First-principles data

* MgScPtCu (space group F-43m): DFT-PBEsol min. optical phonon freq. at Γ (imag. as negative) 94.06 cm-1, mean coefficient of linear thermal expansion at T = 300 K 14.05 10⁻⁶/K, Grüneisen parameter at 300 K 1.982, constant-pressure heat capacity at 300 K 97.64 J/(mol K), absolute entropy at 298.15 K 144.24 J/(mol K)
* CaMgSb (space group I4/mmm): DFT (r2SCAN) min. optical phonon freq. at Γ (imag. as negative) 75.10 cm-1, mean coefficient of linear thermal expansion at T = 300 K 16.30 10⁻⁶/K, Grüneisen parameter at 300 K 1.530, constant-pressure heat capacity at 300 K 73.35 J/(mol K), absolute entropy at 298.15 K 106.95 J/(mol K)
* TaIrCuAl (space group F-43m): DFT-PBEsol min. optical phonon freq. at Γ (imag. as negative) 101.4 cm-1, mean coefficient of linear thermal expansion at T = 300 K 10.42 10⁻⁶/K, Grüneisen parameter at 300 K 2.616, constant-pressure heat capacity at 300 K 96.00 J/(mol K), absolute entropy at 298.15 K 146.88 J/(mol K)
* TiRhPdCu (space group Pmmm): DFT-PBEsol min. optical phonon freq. at Γ (imag. as negative) 143.3 cm-1, mean coefficient of linear thermal expansion at T = 300 K 9.782 10⁻⁶/K, Grüneisen parameter at 300 K 2.118, constant-pressure heat capacity at 300 K 96.00 J/(mol K), absolute entropy at 298.15 K 124.00 J/(mol K)